Within r2SCAN+rVV10, In8SbAs7 [F-43m] is found to have a density of states at the Fermi energy including spin-orbit interaction of 0.00 per eV per atom.
Ca3Pd4Sb2 [C2/m] was studied in DFT (r2SCAN), where its density of states at the Fermi energy including spin-orbit interaction equals 0.22 per eV per atom.
Within DFT (r2SCAN), Fe2TaSi [Cmcm] is found to have a density of states at the Fermi energy including spin-orbit interaction of 0.63 per eV per atom and a spin-orbit-corrected cohesive energy E_coh of 5.66 eV atom⁻¹.
tetragonal FeCu4Au5 [No. 123] was studied in DFT (r2SCAN), where its density of states at the Fermi energy including spin-orbit interaction equals 0.38 per eV per atom.